DFT results

* ordered Mg0.5Cd0.5Se0.5S0.5 [#160]: r2SCAN+rVV10 and r2SCAN electron Frohlich coupling 0.615, electron polaron binding 23 meV, electron polaron mass 0.20 m_e, hole Frohlich coupling 1.34, hole polaron binding 51 meV, hole polaron mass 1.1 m_e
* BaSrZn2O2Te2 [P3m1]: r2SCAN electron Frohlich coupling 0.940, electron polaron binding 30 meV, electron polaron mass 0.25 m_e, hole Frohlich coupling 1.69, hole polaron binding 55 meV, hole polaron mass 1.1 m_e
* SiSe2 [P21/c]: r2SCAN+rVV10 and r2SCAN electron Frohlich coupling 0.676, electron polaron binding 31 meV, mean longitudinal polar phonon 46 meV